Simulation summary

r2SCAN+rVV10 predicts that HgCd3Te4 (P-43m, no. 215) has an average Bader volume per Hg atom of 29.9 Å³, an average Bader volume per Cd atom of 24.6 Å³ and an average Bader volume per Te atom of 43.3 Å³. LAK predicts that Si2H2Cl4 (P2_1/c, no. 14) (remark: doubtful) has a harmonic mean of the directional hole effective masses of 6.053 m₀. r2SCAN+rVV10 predicts that BaPt2BiSb (P21/m) has an optical dielectric constant (real part, 633 nm) of -0.97 and an imaginary dielectric function ε2(633 nm) of 12. r²SCAN predicts that NiAs-type IrSb (+2.4% uniaxial strain along [1-100]) has a lowest Γ-point phonon frequency excluding acoustic modes (imaginary reported as negative) of 29.99 1/cm. r2SCAN+rVV10 predicts that Hg3OCl2 (P-1) has an electron mass 11° off the a-axis of 0.67 m₀, an electron effective mass along an axis tilted 20 degrees from [1−10] of 2.1 m₀ and an electron effective mass at 5° from the normal to the ab plane of 9.1 m₀. r2SCAN + SOC gives Ga2TeSe2 (Cc, no. 9) an intrinsic Seebeck coefficient at 900 K of -429 uV/K. r²SCAN predicts that MnRuIr2 (I4/mmm) has an EFG tensor eigenvalue Vzz for Mn of -0.55 ×10²¹ V/m², an asymmetry parameter η of the Mn EFG tensor of 0.00, a modulus of the manganese nuclear quadrupole coupling e²Qq/h of 4.37 MHz and a position of the highest-frequency peak in the manganese NQR spectrum of 1.31 MHz. HSE06 predicts that BaB2O3(OH)2 (P2/c, no. 13) has a calculated minimum direct band gap of 6.71 eV and a bandgap calculated with spin–orbit coupling (SOC) of 6.71 eV. SevenNet-0 (machine-learned potential) predicts that LuFCl2 (C2/c) (remark: without LO-TO splitting) has a maximum zone-center phonon frequency (no LO-TO splitting) of 450 1/cm. r²SCAN predicts that DyMn4Al8 (I4/mmm) has a M_tot (excl. 4f) of 0.00 μB per formula unit. r2SCAN with HSE06 band edges predicts that a nitrogen dopant on an oxygen site (N(O)) in Na2LuMoO4(PO4) (Ibca, no. 73) (site 16f at 0.04 0.13 0.77) (remark: further charges may be stable) has a number of unpaired electrons (q = +3) of 0.00, a number of unpaired electrons (q = +2) of 1, a number of unpaired electrons (q = +1) of 0.00, a number of unpaired electrons (q = 0) of 1 and a number of unpaired electrons (q = -1) of 0.00. r²SCAN predicts that RbScF4 (Cmcm, no. 63) has an energy above hull (E_hull) of 8 meV/atom, an E_coh of 5.27 eV atom⁻¹ and a calculated density of 3.22 g cm⁻³. r²SCAN predicts that ScRuGa (P-62m, no. 189) has an average Bader volume per Sc atom of 10.6 Å³, an average Bader volume per Ru atom of 22.4 Å³ and an average Bader volume per Ga atom of 16.4 Å³. MS2 gives CaCdGa3 (I-4m2, no. 119) a volume per atom of 21 Å³/atom. r²SCAN gives a small hole polaron in Mg2GeS4 (Pnma, no. 62) a self-trapping energy of 0.07 eV, a height of the level above the top of the valence band of 0.68 eV and a lattice deformation energy of 0.61 eV. r2SCAN+rVV10 gives Ba6BiSe4 (Cmcm, no. 63) a number of interstitial electrons per formula unit of 0.18.